Calculated properties

SevenNet-l3i5+D3(BJ) (machine-learned potential) predicts that tetragonal TiSnO3 has a cell volume V of 66.60 Å³, a number of atoms in the cell of 5 and a volume per atom of 13.32 Å³.

DFT-HSE06 gives TaBiCs2O6 (Fm-3m) a cell volume V of 584.0 Å³ and a number of formula units Z of 4.

DFT-PBEsol gives ordered HgS0.625Se0.375 (P3m1) a cell volume V (16 atoms) of 428.8 Å³.

r2SCAN+rVV10 predicts that AgBe3S4 (P-4m2) has a cell volume V (Z = 1) of 127.8 Å³.